First-principles data

We ran r2SCAN+U on MnPtHfO6 (P42nm) and found that its number of 2p electrons per oxygen atom in filled states is 4.9 and its occupied O 2p band centre relative to the VBM is -3.62 eV. We ran HSE06 + SOC on negative charge carriers (e⁻) in UO₂(H₂AsO₄)₂·H₂O (C2/c) (remark: The electrons are so heavy that they may hop rather than move in bands, which the calculation assumes) and found that its S (900 K, doping 1e+18 cm⁻³) is -825 uV/K, its S (900 K, doping 1e+19 cm⁻³) is -627 uV/K, its S (900 K, doping 1e+20 cm⁻³) is -428 uV/K and its S (900 K, doping 1e+21 cm⁻³) is -225 uV/K. When LaY₃O₆ (C2) is calculated with r2SCAN meta-GGA, the highest linear electro-optical (Pockels) coefficient is 0.40 pm/V, the maximum n³r is 3.03 pm/V and the largest n³r divided by the dielectric constant along the field is 0.22 pm/V. When TiV₃O₈ (Cc) is calculated with r2SCAN+U and HSE06, the wavenumber ν̃ of the most intense IR line is 515 cm^-1, the absolute infrared intensity of the most intense band is 4377 km/mol, the total IR intensity is 19074 km/mol and the frequency of the highest polar LO mode is 984 cm^-1. When AgCuBrCl₂ (P-1) is calculated with r2SCAN+rVV10, the energy separation to the next valence band of the same spin is 0.00 eV. When cubic VH₂(111) covered by fcc Co(111) is calculated with r2SCAN+rVV10, the closest atomic contact across the interface is 1.74 angstrom. We ran r2SCAN meta-GGA on Heusler ScPd2In (Fm-3m) and found that its median phonon energy weighted by contribution to the resistivity at 77 K is 8.3 meV. We ran r2SCAN meta-GGA on BaMg₂GeSi (I4mm) and found that its principal component of the electric field gradient at the barium site is 7.35 ×10²¹ V/m², its ηQ(Ba) is 0.00, its size of the Ba NMR quadrupolar coupling CQ is 41.9 MHz, its highest Ba NQR frequency is 21.0 MHz, its principal component of the electric field gradient at the magnesium site is 0.28 ×10²¹ V/m² and its ηQ(Mg) is 0.69.